First-principles data

Q: What does r²SCAN+U+rVV10 shifted to the HSE06 gap give for falottaite (MnC2O4·3H2O)?
A: The refractive index extrapolated to infinite wavelength is 1.54, the clamped-ion dielectric permittivity ε(∞) is 2.36, the RI at 589 nm is 1.55, the Δn(λ → ∞) is 0.104, the Δn at 589 nm is 0.114 and the Abbe number is 49.

Q: What does MEAM (force field) give for Co2Pt [Cmcm, No. 63]?
A: The atomic volume is 12.8 A^3/atom.

Task: estimate the LDA result for Ir2CoPt [P4mm] (spins parallel).
Answer: total magnetic moment per atom 0.32 μ_B/atom

Q: What does r2SCAN give for Hf4RhPd [Cmmm, No. 65]?
A: The real part of the dielectric function at 633 nm is -0.84 and the imaginary part of the dielectric function at 633 nm is 27.

Q: What does r2SCAN give for Pd7AuAs2 [I4/mmm, No. 139]?
A: The EFG Vzz (As) is -0.75 ×10²¹ V/m², the As quadrupolar asymmetry parameter ηQ is 0.00, the absolute value of eQV_zz/h at the arsenic nucleus is 5.61 MHz and the position of the highest-frequency peak in the arsenic NQR spectrum is 2.80 MHz.

Task: estimate the r2SCAN result for TaW2Mo2 [R-3m, No. 166].
Answer: ΔHf -0.11 eV per atom

Task: estimate the r²SCAN+U result for Na2Mn(SO4)2 [C2/c].
Answer: K0 46 GPa

Q: What does r²SCAN+rVV10 give for Mg3WP4 [P-3, No. 147]?
A: The theoretical bandgap energy is 0.00 eV.

Q: What does r2SCAN give for Ag4In2Al [Cm, No. 8]?
A: The L* is 90, the colour parameter a* is 0.00, the colour coordinate b* is -1 and the colour coordinate C* (CIELAB) is 2.

Q: What does PBEsol+DMFT give for neutral antisite Ni on the Mn sublattice (NiMn) in MnNi2Zn [Fm-3m, No. 225] (32 atoms per supercell)?
A: The largest paramagnetic-state d-shell local moment at long times is 3.520 Bohr magnetons and the maximum instantaneous local moment of a d shell is 3.666 Bohr magnetons.

Task: estimate the r²SCAN+rVV10 result for Cs6MnTe4 [P63mc].
Answer: total magnetic moment per atom 0.45 μ_B/atom

Q: What does r2SCAN give for Hf2GaN [R-3m, No. 166]?
A: The average Bader volume of Hf is 13.7 Å3, the average Bader volume of Ga is 22.2 Å3 and the average Bader volume of N is 11.8 Å3.

Task: estimate the r²SCAN + spin-orbit coupling result for AgCuTiTe3 [C2/m, No. 12] (remark: The undoped crystal's own electrons and holes change the coefficient by 10 μV/K or more up to 10¹⁹ per cm³ at 300 K, up to 10²⁰ at 600 K and up to 10²⁰ at 900 K, and the second set's often at heavier doping and lower temperature too. Those values hang on the gap, and on giving electrons and holes the same relaxation time. r2SCAN usually makes a gap too narrow. HSE06 gives these bands a gap of 0.46 eV).
Answer: intrinsic Seebeck coefficient along the direction of highest electrical conductivity at 300 K 15 μV K⁻¹, intrinsic Seebeck coefficient along the direction of highest electrical conductivity at 600 K 1 μV K⁻¹, intrinsic Seebeck coefficient along the direction of highest electrical conductivity at 900 K 31 μV K⁻¹, Seebeck coefficient S of the undoped material at 300 K along the axis of second-highest conductivity 195 μV K⁻¹, Seebeck coefficient S of the undoped material at 600 K along the axis of second-highest conductivity 100 μV K⁻¹ and Seebeck coefficient S of the undoped material at 900 K along the axis of second-highest conductivity 59 μV K⁻¹

Q: What does r²SCAN with HSE06's shift give for amorphous germanium-silicon-tellurium (37 at.% Ge, 31 at.% Si and 32 at.% Te) (remark: a learned potential made the glass)?
A: The refractive index at a wavelength of 1550 nm is 4.461.

Q: What does r2SCAN give for Ti3BiTe [P2_1/m, No. 11]?
A: The elastic constant C11 is 141 GPa, the elastic constant C12 is 54.2 GPa, the elastic constant C13 is 34.1 GPa, the elastic constant C22 is 109 GPa, the elastic constant C23 is 35.7 GPa and the elastic constant C33 is 115 GPa.

Q: What does r2SCAN give for Sr4LaIn5 [P4/mmm, No. 123]?
A: The DOS(EF) is 0.48 per eV per atom.

Task: estimate the r²SCAN+U+rVV10 result for BaMnBr4 [I4_1/amd, No. 141].
Answer: Ba 5p PDOS per atom integrated over occupied states 6.0, Ba 5p-band center vs. VBM (occupied states) -11.35 eV, Mn 3d PDOS per atom integrated over occupied states 5.2, Mn 3d-band center vs. VBM (occupied states) -2.65 eV, Br 4p PDOS per atom integrated over occupied states 5.7 and Br 4p-band center vs. VBM (occupied states) -1.30 eV

Q: What does r2SCAN give for the ScMoB2(010) surface [Amm2, No. 38] (6.5 Å slab)?
A: The density of states N(E) averaged over approximately EF ± 0.2 eV is 0.643 states/eV per atom.

Task: estimate the HSE06 result for a Mg interstitial (Mg_{i}) in LiMg2RuH7 [P6_3/mmc, No. 194] (remark: further charges may be stable).
Answer: E(+1/0) - E_VBM 3.66 eV and E_CBM - E(+1/0) 0.89 eV

Task: estimate the r²SCAN+rVV10 result for Ag3TeSe2 [P2_1/m, No. 11].
Answer: rigidity modulus 10.6 GPa, modulus of elasticity 29.4 GPa, Poisson ratio (ν) 0.38, ρ_calc 6.94 g/cm3, bulk modulus of elasticity 40.2 GPa and universal anisotropic index 1.6

Q: What does r2SCAN give for chalcopyrite ZnSnP2 [I-42d, No. 122] (-3% uniaxial strain parallel to [110]) (remark: without LO-TO splitting)?
A: The top zone-centre optical mode is 363 1/cm.

Task: estimate the r2SCAN result for LaSc4Ga5 [P4/mmm, No. 123].
Answer: atomic volume 20.2 A^3/atom

Q: What does LDA give for Nb5CN4 [R-3m, No. 166] (at 15 GPa)?
A: The theoretical bandgap energy is 0.00 eV.

Q: What does HSE06 give for ordered Cs0.5Na0.5LaO2 [P-6m2, No. 187]?
A: The theoretical bandgap energy is 4.43 eV.